Simulation summary

Crystal  Symmetry  Theory  Remark  Result
GaScAg  P6_3/mmc  N12  -  volume of the conventional unit cell (6 atoms) 107.6 Å³
CdHg3SSeTe2  Cm  r2SCAN0+SOC  -  conventional cell volume 486.4 Å³; number of formula units Z 2
Ti4Sc3  P6_3/m  r2SCAN  -  cell volume (14 atoms) 283.5 Å³
Li3Mn3GeAs2  P-62m  r2SCAN  -  conventional cell volume (Z = 1) 149.1 Å³; volume per atom 16.57 Å³
FeCoNa2O6  C2/m  r2SCAN  -  cell volume V 195.0 Å³; number of formula units Z 2; volume per atom 9.750 Å³
GaPO4  I-4  PBEsol  -  unit cell volume 180.5 Å³; number of atoms in the cell 12; volume per atom 15.04 Å³
GaNiSc  Imma  PBEsol  -  volume of the unit cell 177.2 Å³; number of formula units Z 4; volume per atom 14.76 Å³
Sr2OI2  Cmmm  PBE  -  unit cell volume 318.0 Å³; number of atoms in the cell 10; volume per atom 31.80 Å³
Al2GaIn2P5  I-4m2  OFR2  -  cell volume 444.1 Å³; number of formula units Z 2
FeTa3S6  P6322  r2SCAN+rVV10  -  unit cell volume 349.0 Å³; number of atoms in the cell 20; volume per atom 17.45 Å³
Cu  Fm-3m  PBEsol  -  unit cell volume (4 atoms) 45.56 Å³; volume per atom 11.39 Å³
ordered Mg0.5Cd0.5Te  P-4m2  LDA  -  volume of the conventional unit cell (8 atoms) 259.4 Å³; volume per atom 32.42 Å³
alpha-V2Zn2O7  -  r2SCAN  -  volume of the unit cell (44 atoms) 579.5 Å³; volume per atom 13.17 Å³
SrSe  P6_3/mmc  LDA  -  unit cell volume 117.2 Å³; number of atoms in the cell 4
LaSbS2Br2  P21/c  revPBE  it relaxed far from the starting structure  conventional cell volume 1835 Å³; number of atoms in the cell 48
W7Se2S28  P1  HSE06+D3  -  cell volume V (37 atoms) 804.0 Å³
Mn3NiC  P-4m2  PBE  -  unit cell volume 55.75 Å³; number of formula units Z 1; volume per atom 11.15 Å³
TaOF3  Cmcm  r2SCAN+rVV10  -  unit-cell volume 316.0 Å³; number of formula units Z 4; volume per atom 15.80 Å³
TiHf2N2  C2/m  HSE06  -  volume of the unit cell (10 atoms) 129.1 Å³; volume per atom 12.91 Å³
RhCo2  P-3m1  PBE  -  volume of the conventional unit cell (Z = 1) 37.01 Å³
Ag8TaSc  P4/m  r2SCAN  -  conventional cell volume 173.8 Å³; number of formula units Z 1
BiTi2Nb2Sb  I4mm  r2SCAN  -  unit cell volume 248.3 Å³; number of atoms in the cell 12
ReSTe  R3m  r2SCAN+D3(BJ)  -  unit cell volume (hexagonal axes, 9 atoms) 185.5 Å³
body-centered cubic Ta  -  LDA  -  unit-cell volume 34.20 Å³; number of atoms in the cell 2